Q: What does r2SCAN give for rhombohedral PdSeF6 (space group R-3)?
A: The cell volume V (hexagonal axes, 24 atoms) is 335.3 Å³ and the volume per atom is 13.97 Å³.

Task: estimate the PET-OMat-S (machine-learned potential) result for monoclinic Ge3Si3N8 (space group C2).
Answer: unit cell volume 298.8 Å³ and number of formula units Z 2

Q: What does PET-OMat-S (machine-learned potential) give for wurtzite-derived Zn2PN3?
A: The volume of the unit cell is 258.4 Å³, the number of formula units Z is 4 and the volume per atom is 10.77 Å³.

Q: What does PBE give for trigonal ordered Cd0.5Hg0.5S (space group P3m1)?
A: The unit cell volume (4 atoms) is 106.3 Å³ and the volume per atom is 26.57 Å³.